Calculated properties

DFT-HSE06 gives ZnSi2Se (space group R3m) (temperature: 300, grain: 20) a c-axis lattice thermal conductivity at 300 K from the Boltzmann transport equation with HSE06 of 17.98 W m⁻¹ K⁻¹. DFT-HSE06 predicts that Li2SiO3 (space group Cmc21) (temperature: 300) has a c-axis lattice thermal conductivity at 300 K from the Boltzmann transport equation with HSE06 of 14.11 W m⁻¹ K⁻¹. HSE06+D3 predicts that PdTeBr2 (space group P-1) (temperature: 300) has a c-axis lattice thermal conductivity at 300 K from the Boltzmann transport equation with HSE06 of 1.09 W m⁻¹ K⁻¹. DFT-HSE06 gives Zr2Hf2HgSr3O12 (space group P1) (temperature: 300) a c-axis lattice thermal conductivity at 300 K from the Boltzmann transport equation with HSE06 of 2.10 W m⁻¹ K⁻¹.